We ran r2SCAN+U+rVV10 on Cl6 Hg1 K1 Ni1 (C2) and found that its volume per atom is 27.0 Å3/atom.
We ran r2SCAN+rVV10 on BaTi2Se5 (P21/m) and found that its volume per atom is 24.8 Å3/atom.
We ran r2SCAN meta-GGA on the C interstitial in Ge1 Si1 Ti1 (C2/c) and found that its C–host binding energy for a single guest atom is -2.68 eV, its change in cell volume induced by one extra carbon atom is 7.1 Å³ and its change in total magnetic moment of the cell on adding one C atom is 0.00 μ_B.
When B1 Ga1 N2 (P3m1) (-1% biaxial strain in the (0001) plane) is calculated with MVS, the calculated minimum direct energy gap is 3.784 eV.
When an Ag3 Cu2(101) slab (P4/mmm) (11.1 Å film) is calculated with DFT (PBEsol), the calculated VBM–CBM gap is 0.00 eV.
We ran r2SCAN+SOC on Bi2 Ca1 (Cmcm) (remark: The undoped crystal's own electrons and holes change the coefficient by 10 μV/K or more up to 10²¹ per cm³ at 300 K, up to 10²¹ at 600 K and up to 10²¹ at 900 K, and the second set's often at heavier doping and lower temperature too. Those values, of which some even have their sign reversed, hang on the overlap, and on giving electrons and holes the same relaxation time. r2SCAN can close a real gap) and found that its intrinsic Seebeck coefficient along the a axis at room temperature is -20 uV/K, its intrinsic Seebeck coefficient along the a axis at 600 K is -32 uV/K, its intrinsic Seebeck coefficient along the a axis at 900 K is -39 uV/K, its intrinsic b-axis thermopower at 600 K is 15 uV/K and its intrinsic b-axis thermopower at 900 K is 17 uV/K.
When KPuTeCl2 (Cmcm) is calculated with r2SCAN+rVV10, the K 3p PDOS per atom integrated over occupied states is 6.0, the mean energy of the filled potassium 3p states measured from the Fermi level is -13.82 eV, the Pu 6d PDOS per atom integrated over occupied states is 2.1, the Pu 5f PDOS per atom integrated over occupied states is 5.3, the mean energy of the filled plutonium 5f states measured from the Fermi level is -1.35 eV and the Te 5s PDOS per atom integrated over occupied states is 1.6.
When zinc-blende GaSb (F-43m) is calculated with r2SCAN meta-GGA, the Fröhlich coupling constant αh is 0.049 and the electron Fröhlich coupling constant is 0.016.